DFT results

At the r2SCAN level, Al1 Mg1 Sr1 (No. 44) shows a states at the Fermi level of 0.46 per eV per atom.

According to BLYP+SOC, PuRhAl (P-62m) (remark: not the ground state) has a density of states within about 0.2 eV of the Fermi level of 2.142 states/eV per atom, a largest spin moment on one atom of 4.502 μB and a largest orbital moment on one atom, in size of 2.412 μB.

According to optPBE-vdW, neutral N_i in Au1 Ge1 La1 Sr1 (No. 216) (32-atom cell) has a density of states within about 0.4 eV of the Fermi level of 0.328 states/eV per atom.

According to r2SCAN, ScMgNi (Cmcm) has a field gradient Vzz (Sc) of 1.91 ×10²¹ V/m², a field gradient's asymmetry (Sc) of 0.62, a quadrupole coupling size (Sc) of 10.1 MHz, a highest NQR line (Sc) of 2.08 MHz, a field gradient Vzz (Mg) of -1.26 ×10²¹ V/m² and a field gradient's asymmetry (Mg) of 0.19.

At the r2SCAN with HSE06 band edges level, Vac_N in Be1 N4 Si2 Zn1 (No. 82) (in the growth that favours it most) (remark: further charges may be stable) shows a formation energy with Fermi level in mid gap of 2.50 eV.

According to HSE06, C1 Ge1 Si5 Sn1 (No. 25) (+2.25% shear strain between [001] and [010]) has a lowest optical phonon at the zone centre (negative if imaginary) of 73.00 cm⁻¹.

At the r2SCAN level, Cu1 Sc3 Te2 Zr3 (No. 189) shows a calculated band gap of 0.0 eV.

At the r2SCAN level, Co1 Mg14 Sn1 (No. 187) shows a net moment of 0.0 μB per atom.